DFT results

## CoAsP (space group P2_1/c)
DFT-HSE06 results
computed least direct gap: 0.82 eV
computed band gap with spin-orbit coupling: 0.72 eV

## Y5MgCo2 (space group Immm)
DFT-r2SCAN results
formation energy: 0.06 eV per atom

## Cmc21 K2S3(110) on P-3m1 Hf2N2S(0001)
r²SCAN+rVV10 with HSE06 band edges results
valence offset (film less substrate): 0.08 eV
conduction offset (film less substrate): 0.70 eV

## LaNi2O4 (space group C2/c)
r²SCAN50 results
computed gap between filled and empty levels: 4.685 eV
largest spin moment on one atom: 1.275 μB

## BaSr3Pu2N6 (space group C2/m)
r²SCAN shifted to the HSE06 gap results
computed onset above band gap: 0.02 eV
onset of direct absorption at 10 per μm: 1.82 eV
direct absorption at 589 nm: 7.6 per μm
efficiency of an ideal solar cell 0.5 μm thick by direct absorption: 31.0 %

## orthorhombic Pt3Si
DFT-r2SCAN results
plasma frequency: 2.83 eV
rms Fermi velocity: 4.45 ×10⁵ m/s
resistivity times mean free path: 29.3 ×10⁻¹⁶ Ω m²
lowest plasma frequency: 2.50 eV
highest plasma frequency: 3.12 eV
resistivity times mean free path along best axis: 24.5 ×10⁻¹⁶ Ω m²

## La3Zn3Al2 (space group Cmcm)
DFT-r2SCAN results
colour CIELAB (L*): 82
colour CIELAB (a*): 0.00
colour CIELAB (b*): 0.00
colour CIELAB (C*): 0.00

## LaTaN2O (space group P3_221)
DFT-PBEsol results
volume: 13.1 Å³ per atom

## Ca2NiRhO6 (space group P2_1/c)
r²SCAN+U shifted to the HSE06 gap results
refractive index at long wavelengths: 3.40
electronic permittivity: 11.5
refractive index at 589 nm: 2.81
birefringence at long wavelengths: 0.174
birefringence at 589 nm: 0.354
onset of direct absorption at 1 per μm: 1.12 eV

## Ag2O (space group Cmcm)
DFT-r2SCAN results
nearest neighbours (Ag–O): 2.11 Å

## CmSI (space group R-3m)
r²SCAN+rVV10 results
electron mass (in the ab plane): 4.2 m_e

## PbHg2Te3 (space group P-3m1)
DFT-PBEsol results
elastic constant C33: 71.67 GPa
elastic constant C44: 23.03 GPa
Poisson's ratio (Hill average): 0.344
longitudinal speed of sound in a polycrystal: 2.870 km/s
transverse speed of sound in a polycrystal: 1.399 km/s
elastic Debye temperature: 152.4 K

## Pd4ZnCuAl2 (space group Cmmm)
DFT-r2SCAN results
volume: 13.8 Å³ per atom

## InF3 (indium trifluoride) (space group R-3c), (01-12) surface plane, terminated by half a layer of F over F and In, from the bulk band edges
DFT-r2SCAN results
surface electron affinity: 6.31 eV

## CaZn3O4 (space group Cm), lithium substitutional on calcium
r²SCAN with HSE06 band edges results
emission width at 300 K (electron capture at charge 0): 0.56 eV

## Ag3Hg2In3Te8 (space group P-4), interstitial H
r²SCAN+rVV10, against HSE06's band edges results
formation energy of interstitial H⁺ at the valence-band top: 1.12 eV